DFT results

Crystal; Space group; Method; Principal component of the electric field gradient at the cesium site [×10²¹ V/m²]; EFG asymmetry parameter η at the Cs site; Magnitude of CQ(Cs) [MHz]; Maximum cesium nuclear quadrupole resonance (NQR) frequency [MHz]; Principal component of the electric field gradient at the zirconium site [×10²¹ V/m²]; EFG asymmetry parameter η at the Zr site
Cs2ZrAs2O6; P-3m1; DFT-r2SCAN; -7.21; 0.00; 0.598; 0.128; 0.65; 0.00